Computed values

## MoNaF6 (Fm-3m, #225), (001) slab, t_film = 8.4 Å
r2SCAN meta-GGA results
valence band maximum below the vacuum level: 6.03 eV